Computed values

Crystal; Symmetry; Functional; Remark; Result
Co2Cr3MoS8; R-3m; r2SCAN; -; total spin moment 6.00 μB per formula unit
CuAgCoBr4; I-4; HSE06; another spin order may be lower; magnetic moment 3.00 μB/formula unit